Formula; Symmetry; Method; Remark; Result
BaCa3O4; I4/mmm; HSE06 hybrid DFT; -; magnetic moment 0.00 μB per formula unit
K3Ag2O4; C2/m, monoclinic; r2SCAN meta-GGA; -; total magnetic moment 0.00 μB per formula unit
ε-HFeO2; Pmn21, orthorhombic; PBEsol+U; other calculations of this phase find no net moment; magnetic moment per formula unit 5.0 μB
PtFe3; P4/mmm; DFT (PBEsol); -; total spin moment per formula unit 8.58 μB
MnCr2O4; Fd-3m, cubic; HSE06 hybrid DFT; -; total spin moment per formula unit 2.00 μB
CuIn4; P4/mmm, tetragonal; r2SCAN+rVV10; -; total magnetic moment 0.00 μB/formula unit
CaIr3PtSn3Sb9; R3, rhombohedral; r2SCAN+rVV10; -; net magnetic moment 0.00 μB per formula unit
BaSr3Hf4O12; Pm; HSE06 hybrid DFT; -; total magnetic moment per formula unit 0.00 μB
In5C3; P21/c, monoclinic; r2SCAN meta-GGA; -; magnetic moment per formula unit 0.00 μB
CoPtFe; P3m1; DFT (PBEsol); another spin order may be lower; magnetic moment 4.61 μB/formula unit
BaCaSn; P-62m; DFT (PBE); -; total magnetic moment 0.00 μB per formula unit
Fe8Ge; I4/mmm; r2SCAN meta-GGA; -; net magnetic moment 21.27 μB/formula unit